First-principles data

Sr3GeO (Pnma), +2.4% [010] uniaxial strain by r2SCAN meta-GGA -> maximum distance from Sr to its first-shell neighbors 2.628 Å, average transverse strain -0.482 %